At the PBEsol level, KLiVF6 (F-43m) shows a cell volume V (36 atoms) of 477.4 Å³.